Computed values

r2SCAN+U gives Lu$_2$Co(SO$_4$)$_2$(TeO$_3$)$_2$ in P$\bar{1}$, no. 2 a unit cell volume of 297.8 Å³ and a number of formula units Z of 1.